* PtGe [P63/mmc]: vdW-DF-cx conventional cell volume (4 atoms) 69.64 Å³, volume per atom 17.41 Å³
* AgScMoO5 (silver scandium molybdenum oxide) [Pca21]: DFT-r2SCAN conventional cell volume 406.7 Å³, number of formula units Z 4
* NiRuSi4 (nickel ruthenium silicide) [P4/mmm]: PET-OMat-S (machine-learned potential) conventional cell volume 85.74 Å³, number of atoms in the cell 6
* NbMoS2Se2 [P3m1]: PBE+D3(BJ) conventional cell volume 115.0 Å³, number of formula units Z 1
* GaAlAs2 (gallium aluminum arsenide) [P3m1]: DFT-PBE conventional cell volume 95.14 Å³, number of atoms in the cell 4, volume per atom 23.78 Å³
* AlPO4 [I-4]: DFT-r2SCAN conventional cell volume (12 atoms) 184.9 Å³, volume per atom 15.41 Å³
* PdZrF6 [R-3]: r²SCAN+rVV10 conventional cell volume (hexagonal axes, 24 atoms) 342.2 Å³
* Au4Zn3Cd intermetallic [R-3m]: AM05 conventional cell volume (hexagonal axes) 384.3 Å³, number of formula units Z 3
* K2CrOF5 [Cmcm]: r²SCAN+U conventional cell volume 540.0 Å³, number of formula units Z 4, volume per atom 15.00 Å³
* Li3As (lithium arsenide) [P63/mmc]: PET-OMAD-S (machine-learned potential) conventional cell volume 125.9 Å³, number of atoms in the cell 8
* CuAg2TeS3I [Cm]: SevenNet-0+D3(BJ) (machine-learned potential) conventional cell volume (Z = 2) 375.0 Å³
* Ga3BN4 [P-43m]: DFT-PBEsol conventional cell volume (Z = 1) 78.08 Å³
* PbAl2Sb2O7 [R32]: DFT-r2SCAN conventional cell volume (hexagonal axes) 586.8 Å³, number of formula units Z 3, volume per atom 16.30 Å³
* CoCu4Ti7 intermetallic [Cmm2]: DFT-r2SCAN conventional cell volume (24 atoms) 354.6 Å³
* TiMnAl2 intermetallic [P4/mmm]: DFT-r2SCAN conventional cell volume (4 atoms) 60.76 Å³
* Ti6CuTeSe [P-6]: SevenNet-0 (machine-learned potential) conventional cell volume (Z = 1) 153.1 Å³